According to OFR2, AgRa$_{2}$ReO$_{6}$ (Fm$\bar{3}$m) has a unit-cell volume (40 atoms) of 612.8 Å³.
According to PBE, LaAgAl (I4$_{1}$md) has a unit cell volume of 310.4 Å³ and a number of atoms in the cell of 12.